Simulation summary

When PbPt6Ta (Cmmm, No. 65) (ordered Cmmm structure) is calculated with GGA-PBEsol, the calculated band gap is 0.00 eV.